First-principles data

Formula, Symmetry, Method, Result
barium thorium uranium sulfide Ba2ThUS6, P2_1/c, r²SCAN+rVV10, distance between the nearest uranium and sulfur atoms 2.69 Å; distance between the nearest thorium and sulfur atoms 2.75 Å; distance between the nearest barium and sulfur atoms 3.14 Å
Zr3Pd3Al2, P63/mcm, DFT-r2SCAN, NN Al–Al separation 2.65 Å; distance between the nearest zirconium and palladium atoms 2.71 Å
potassium lithium manganese oxide KLiMnO2, C2/m, r²SCAN+U, distance between the nearest lithium and oxygen atoms 1.94 Å; distance between the nearest manganese and oxygen atoms 2.02 Å; distance between the nearest potassium and oxygen atoms 2.87 Å
lead mercury neptunium chloride PbHgNpCl6, P-31c, r²SCAN+rVV10, distance between the nearest neptunium and chlorine atoms 2.62 Å; distance between the nearest lead and chlorine atoms 2.89 Å; distance between the nearest mercury and chlorine atoms 3.37 Å